Compound  Symmetry  Functional  Remark  Magnetic moment per formula unit [μB]
Sc3HfN4  Cmmm  r²SCAN  -  0.00
NaMn3AlO8  P2_1  HSE  the magnetic order is undecided  0.00
CoPtNi3Cu2Al7  Amm2  DFT-LDA  doubtful: the smearing may have much effect on the result  0.00
Y6Ni23  P3m1  r²SCAN  the magnetic order is undecided  6.73
AgPtO3  Cmmm  HSE  -  0.00
Mn2Fe3PtNi4  P4mm  DFT-LDA  another spin order may be lower  17.81
WNi6Pt2  P-1  r²SCAN  -  2.16
Nd2Cu2Hg  Cmmm  r²SCAN  4f moments left out  0.00
BaFeTe3  P42/m  r²SCAN  -  0.00
Ti4Ir2Co  R-3m  BEEF-vdW  another spin order may be lower  0.77
HgGeBi2  I-42d  r2SCAN+rVV10  -  0.00
La4Ti3O12  R-3  r²SCAN  -  0.00
Ni6PdPt  P-6m2  GGA-PBE  -  4.9
TlMn6VO12  C2/m  r²SCAN  another spin order may be lower  22.94
CaTi2SnO6  Pmc21  r²SCAN  -  0.00
GdPt  Pnma  revPBE  -  7.15